First-principles data

MS2 run on BaCuSi₂P₃ (P2₁/m) finished: calculated smallest direct gap = 1.275 eV